{"formula": "rhombohedral molybdenum disulfide", "case": "conduction-band electrons", "xc": "PBEsol on HSE06 bands with spin–orbit coupling", "remark": "The mobility isn't shown to be converged with the carriers' mesh of wavevectors; Its two meshes differ by a factor of 1.5 or more, so the mobility and what follows from it may be far off; The power factor isn't converged with the carriers' mesh of wavevectors", "drift mobility at 300 K (a) [cm²/(V s)]": 300, "drift mobility at 300 K (c) [cm²/(V s)]": 4.7}
{"formula": "wurtzite BP", "sg": "P63mc", "case": "electrons", "xc": "PBEsol on HSE06 bands", "drift mobility at 300 K (a) [cm²/(V s)]": 2900, "drift mobility at 300 K (c) [cm²/(V s)]": 5100}